Calculated properties

1. TiNi₄Au (F4̄3m): r²SCAN V/N 12.2 Å³/atom
2. Ac₃I₂O₁₀ (I4/mmm): r²SCAN N(E_F) 0.12 per eV per atom